DFT results

crystal, symmetry, functional, width of the clear window above the lowest plasmon [eV], width of the hyperbolic range of photon energy [eV], chroma C*, lightness L*, redness a*, yellowness b*
TaW3O9F3, R32, r2SCAN, 0.08, 0.00, 20, 41, 4, 20
Ba2SrLaZr2Ti2N8, P4mm, r²SCAN+rVV10, 0.00, 0.07, 7, 55, -1, -7